1. ordered Al0.625In0.375 (Amm2, #38): HSE (remark: doubtful: the cell and its end members may not have kept one structure) enthalpy of mixing ΔH_mix with respect to pure P63/mmc aluminum and P63/mmc indium 149.8 meV atom⁻¹
2. MgZrPd2Al2 (P-3m1, #164): r²SCAN λ at the reflectance dip 530 nm, reflectance at the dip 46 %